formula	symmetry	theory	remark	result
a-HfO$_2$ with a crystalline MoWN$_2$ overlayer, with 7 interfacial O atoms per nm²	-	r2SCAN with HSE06 band edges	a learned potential made the glass; doubtful	hole barrier 2.667 eV
Cs2InSbI6	R-3	r2SCAN+rVV10	-	field gradient Vzz (Cs) 0.77 ×10²¹ V/m²; field gradient's asymmetry (Cs) 0.00; quadrupole coupling size (Cs) 0.064 MHz; highest NQR line (Cs) 0.014 MHz; field gradient Vzz (In) 0.48 ×10²¹ V/m²; field gradient's asymmetry (In) 0.00